Computed values

TiFeTe (F-43m)
functional: WC
unit-cell volume (Z = 4): 199.8 Å³

hexagonal Pd$_2$InAl intermetallic (P6$_3$/mmc)
functional: DFT (LDA)
unit cell volume: 129.3 Å³
number of formula units Z: 2

NaCl-type HfB
functional: DFT-PBEsol
cell volume: 110.3 Å³
number of formula units Z: 4
volume per atom: 13.78 Å³

Fe2CoPd3Ni2 (R3m)
functional: EAM (force field)
cell volume V (hexagonal axes, Z = 3): 307.1 Å³

cubic SbNa3 (Fm-3m)
functional: DFT-PBE
unit cell volume: 425.5 Å³
number of atoms in the cell: 16

trigonal Y$_3$RuIr$_2$ intermetallic (P-3m1)
functional: DFT-r2SCAN
unit cell volume: 118.6 Å³
number of atoms in the cell: 6
volume per atom: 19.76 Å³

K2CuP (Cmcm)
functional: r²SCAN+rVV10
unit-cell volume: 406.9 Å³
number of formula units Z: 4
volume per atom: 25.43 Å³

Au3VTe4 (P-43m)
functional: r²SCAN+rVV10
unit cell volume (8 atoms): 235.6 Å³
volume per atom: 29.45 Å³

hexagonal manganese aluminum silicide (MnAl$_2$Si) (P6$_3$/mmc)
functional: DFT-r2SCAN
cell volume (Z = 2): 109.2 Å³
volume per atom: 13.65 Å³

rhombohedral Be$_2$Mg$_3$Se$_2$Te$_3$ (R3m)
functional: SCAN+rVV10
unit-cell volume (hexagonal axes, 30 atoms): 782.3 Å³

monoclinic zirconium copper antimonide (Zr$_2$CuSb) (P2$_1$/m)
functional: DFT-r2SCAN
unit cell volume: 161.4 Å³
number of formula units Z: 2
volume per atom: 20.18 Å³

orthorhombic Be$_2$Zn$_2$STe$_3$ (Pmm2)
functional: HISS
unit-cell volume: 184.0 Å³
number of atoms in the cell: 8
volume per atom: 23.00 Å³

Ti2TaIr (P42/mmc)
functional: DFT-r2SCAN
unit cell volume (Z = 2): 128.9 Å³
volume per atom: 16.11 Å³

hexagonal barium gold germanide (Ba$_2$Au$_6$Ge$_3$) (P-62m)
functional: DFT-r2SCAN
unit cell volume: 255.8 Å³
number of atoms in the cell: 11

orthorhombic HfTaWMo intermetallic (Pmmm)
functional: PET-MAD-S 1.6 (machine-learned potential)
unit cell volume (Z = 1): 70.03 Å³

tetragonal Zr$_2$GeSb$_3$ (P-4m2)
functional: DFT-r2SCAN
cell volume: 136.3 Å³
number of formula units Z: 1
volume per atom: 22.71 Å³